Simulation summary

compound  space group  method  Se-site bond distance averaged over the first neighbor shell [Å]
Sr3MoSe6  C2/m  r²SCAN  2.548